{"compound": "Ba3Sc2HfO9", "space_group": "P-3m1, #164", "method": "DFT (r2SCAN)", "E above hull [meV per atom]": 65, "E_coh [eV atom⁻¹]": 6.32, "density of states at the Fermi level [per eV per atom]": 0.48, "unrenormalised electronic heat capacity coefficient [mJ/(mol K²)]": 17.1, "ρ_calc [g/cm3]": 6.24, "heat of formation with spin-orbit effects included [eV atom⁻¹]": -3.251}
{"compound": "Sr2PtSn6", "space_group": "Amm2, #38", "method": "DFT (r2SCAN)", "E above hull [meV per atom]": 50, "E_coh [eV atom⁻¹]": 3.72, "density of states at the Fermi level [per eV per atom]": 0.37, "unrenormalised electronic heat capacity coefficient [mJ/(mol K²)]": 7.92, "ρ_calc [g/cm3]": 6.90, "heat of formation with spin-orbit effects included [eV atom⁻¹]": -0.505}
{"compound": "ZrTiPt6", "space_group": "P4/mmm, #123", "method": "DFT (r2SCAN)", "E above hull [meV per atom]": 14, "E_coh [eV atom⁻¹]": 6.56, "density of states at the Fermi level [per eV per atom]": 0.16, "unrenormalised electronic heat capacity coefficient [mJ/(mol K²)]": 3.04, "ρ_calc [g/cm3]": 17.34, "heat of formation with spin-orbit effects included [eV atom⁻¹]": -0.981}
{"compound": "NiAu5Zn6", "space_group": "Immm, #71", "method": "DFT (r2SCAN)", "E above hull [meV per atom]": 32, "E_coh [eV atom⁻¹]": 2.75, "density of states at the Fermi level [per eV per atom]": 0.27, "unrenormalised electronic heat capacity coefficient [mJ/(mol K²)]": 7.6, "ρ_calc [g/cm3]": 13.27, "heat of formation with spin-orbit effects included [eV atom⁻¹]": -0.210}
{"compound": "Mg6Cu2In", "space_group": "Immm, #71", "method": "DFT (r2SCAN)", "E above hull [meV per atom]": 22, "E_coh [eV atom⁻¹]": 2.36, "density of states at the Fermi level [per eV per atom]": 0.31, "unrenormalised electronic heat capacity coefficient [mJ/(mol K²)]": 6.48, "ρ_calc [g/cm3]": 3.63}
{"compound": "Zr5Ge3", "space_group": "I4/mcm, #140", "method": "DFT (r2SCAN)", "E above hull [meV per atom]": 62, "E_coh [eV atom⁻¹]": 5.82, "density of states at the Fermi level [per eV per atom]": 0.89, "unrenormalised electronic heat capacity coefficient [mJ/(mol K²)]": 16.72, "ρ_calc [g/cm3]": 7.07, "experiment": "Zr5Ge3 (Mn5Si3 type, P63/mcm): density 7.29 g/cm³ (x-ray density)"}
{"compound": "FeGa4Al", "space_group": "I4/mcm, #140", "method": "DFT (r2SCAN)", "E above hull [meV per atom]": 49, "E_coh [eV atom⁻¹]": 3.32, "density of states at the Fermi level [per eV per atom]": 0.33, "unrenormalised electronic heat capacity coefficient [mJ/(mol K²)]": 4.68, "ρ_calc [g/cm3]": 6.34}
{"compound": "Ca6Bi3O2", "space_group": "I4/mmm, #139", "method": "r²SCAN+rVV10", "E above hull [meV per atom]": 84, "E_coh [eV atom⁻¹]": 4.22, "density of states at the Fermi level [per eV per atom]": 0.39, "unrenormalised electronic heat capacity coefficient [mJ/(mol K²)]": 10.1, "ρ_calc [g/cm3]": 5.27, "heat of formation with spin-orbit effects included [eV atom⁻¹]": -1.812}
{"compound": "KNi2P2", "space_group": "C2/m, #12", "method": "DFT (r2SCAN)", "E above hull [meV per atom]": 0.0, "E_coh [eV atom⁻¹]": 3.98, "density of states at the Fermi level [per eV per atom]": 0.28, "unrenormalised electronic heat capacity coefficient [mJ/(mol K²)]": 3.25, "ρ_calc [g/cm3]": 3.84}
{"compound": "Sc2HfZn8", "space_group": "C2/m, #12", "method": "DFT (r2SCAN)", "E above hull [meV per atom]": 81, "E_coh [eV atom⁻¹]": 2.64, "density of states at the Fermi level [per eV per atom]": 0.43, "unrenormalised electronic heat capacity coefficient [mJ/(mol K²)]": 11.1, "ρ_calc [g/cm3]": 7.40, "heat of formation with spin-orbit effects included [eV atom⁻¹]": -0.258}
{"compound": "Nb2IrSe6", "space_group": "C2/m, #12", "method": "r²SCAN+rVV10", "E above hull [meV per atom]": 85, "E_coh [eV atom⁻¹]": 4.91, "density of states at the Fermi level [per eV per atom]": 0.18, "unrenormalised electronic heat capacity coefficient [mJ/(mol K²)]": 3.96, "ρ_calc [g/cm3]": 7.08, "heat of formation with spin-orbit effects included [eV atom⁻¹]": -0.751}
{"compound": "Fe4Zn", "space_group": "I4/m, #87", "method": "DFT (r2SCAN)", "E above hull [meV per atom]": 31, "E_coh [eV atom⁻¹]": 4.00, "density of states at the Fermi level [per eV per atom]": 0.57, "unrenormalised electronic heat capacity coefficient [mJ/(mol K²)]": 6.75, "ρ_calc [g/cm3]": 7.90}
{"compound": "FeCrSe4", "space_group": "C2/m, #12", "method": "r²SCAN+rVV10", "E above hull [meV per atom]": 46, "E_coh [eV atom⁻¹]": 3.72, "density of states at the Fermi level [per eV per atom]": 0.35, "unrenormalised electronic heat capacity coefficient [mJ/(mol K²)]": 4.92, "ρ_calc [g/cm3]": 5.86}
{"compound": "Ca3NiAl3Ge2", "space_group": "P-62m, #189", "method": "DFT (r2SCAN)", "E above hull [meV per atom]": 66, "E_coh [eV atom⁻¹]": 3.84, "density of states at the Fermi level [per eV per atom]": 0.32, "unrenormalised electronic heat capacity coefficient [mJ/(mol K²)]": 6.84, "ρ_calc [g/cm3]": 3.77}
{"compound": "Hf2Bi", "space_group": "C2/m, #12", "method": "DFT (r2SCAN)", "E above hull [meV per atom]": 0.0, "E_coh [eV atom⁻¹]": 5.21, "density of states at the Fermi level [per eV per atom]": 0.39, "unrenormalised electronic heat capacity coefficient [mJ/(mol K²)]": 2.79, "ρ_calc [g/cm3]": 13.34, "heat of formation with spin-orbit effects included [eV atom⁻¹]": -0.188}
{"compound": "Ni2PdP", "space_group": "Cmcm", "method": "DFT (r2SCAN)", "E above hull [meV per atom]": 0.0, "E_coh [eV atom⁻¹]": 4.68, "density of states at the Fermi level [per eV per atom]": 0.41, "unrenormalised electronic heat capacity coefficient [mJ/(mol K²)]": 3.88, "ρ_calc [g/cm3]": 8.94}